Simulation summary

NaSbF4 in R-3m by PBE => volume of the conventional unit cell (hexagonal axes) 267.5 Å³, number of atoms in the cell 18, volume per atom 14.86 Å³
chalcopyrite zinc germanium arsenide by r2SCAN => volume of the conventional unit cell 360.4 Å³, number of atoms in the cell 16